Q: What does r2SCAN (Freysoldt) give for a 3-fold coordinated fluorine atom in a 3 nm HfO2 dielectric (1.4 nm SiO2 underlayer, −0.2 V dipole)?
A: The binding energy is 0.000 eV, the log10 of the threshold drift in mV is -0.549, the log10 of the gate leakage in A/cm² is -3.86 and the log10 of the telegraph noise in µV is 2.27.